Calculated properties

Co2NiAl [Fm-3m], +1.6% uniaxial strain along [111] | PBEsol+DMFT | electronic heat capacity coefficient γ: 53.16 mJ/(mol K²)
rhombohedral bismuth nickel oxide BiNiO3 [R3c, rhombohedral], +1% uniaxial strain along [0001] | PBEsol+DMFT | electronic heat capacity coefficient γ: 11.360 mJ/(mol K²)
tetragonal Mg2Sc2Co intermetallic [I4/mmm, tetragonal], at 8 GPa | PBEsol+DMFT | electronic heat capacity coefficient γ: 11.600 mJ/(mol K²)
CuWS2Se2 [P-3m1] | PBEsol+DMFT | electronic heat capacity coefficient γ: 17.808 mJ/(mol K²)
orthorhombic tantalum molybdenum ruthenium silicide TaMoRu2Si2 [Pmm2, orthorhombic], 1 + 1 superlattice | PBEsol+DMFT | electronic heat capacity coefficient γ: 6.714 mJ/(mol K²)
tetragonal Ni8Zn intermetallic [I4/mmm, tetragonal], -2% uniaxial strain along [110] | PBEsol+DMFT | electronic heat capacity coefficient γ: 107.82 mJ/(mol K²)
tetragonal ZrTiRh intermetallic [P4/nmm, tetragonal] | PBEsol+DMFT | electronic heat capacity coefficient γ: 5.424 mJ/(mol K²)
HfRu4Zn2Ge [P4/mmm] | PBEsol+DMFT | electronic heat capacity coefficient γ: 22.936 mJ/(mol K²)
monoclinic magnesium niobium oxide MgNb5O12 [C2, monoclinic] | PBEsol+DMFT | electronic heat capacity coefficient γ: 30.02 mJ/(mol K²)
tetragonal copper gold gallium selenide Cu2AuGaSe4 [I-42m, tetragonal], +2% biaxial strain in the (100) plane | PBEsol+DMFT | electronic heat capacity coefficient γ: 11.136 mJ/(mol K²)
cubic ScNbZn4 intermetallic [F-43m, cubic] | PBEsol+DMFT | electronic heat capacity coefficient γ: 34.218 mJ/(mol K²)
Co4ZnSi3 [R3] | PBEsol+DMFT | electronic heat capacity coefficient γ: 27.928 mJ/(mol K²)